DFT results

With DFT (PBEsol), we obtain for Hf3ZrN4 [P2/m, No. 10] a volume of the conventional unit cell of 91.53 Å³ and a number of atoms in the cell of 8. With DFT (r2SCAN), we obtain for Mg3RuPd2Si3 [P-62m] a unit cell volume of 136.4 Å³ and a number of formula units Z of 1. Calculations on α-Sr2VO4 [I4/mmm, No. 139] with CHGNet 0.3.0 (machine-learned potential) yield a cell volume of 191.7 Å³ and a number of atoms in the cell of 14. Calculations on Ba4Mg3Al [P4/mmm] with rMS-RPBEl yield a unit cell volume of 327.9 Å³ and a number of formula units Z of 1.